Simulation summary

With r2SCAN+rVV10, we obtain for K2AuP [Cmcm] (at 300 K) a phonon frequency at 50% of cumulative κ_lat (grain size 100 nm) of 42 cm⁻¹ and a phonon frequency at 90% of cumulative κ_lat (grain size 100 nm) of 136 cm⁻¹. Calculations on ZnAlSbTe [R3m] (evaluated at temperature T = 300 K) with r2SCAN+rVV10 yield a phonon frequency at 50% of cumulative κ_lat (grain size 100 nm) of 63 cm⁻¹ and a phonon frequency at 90% of cumulative κ_lat (grain size 100 nm) of 107 cm⁻¹.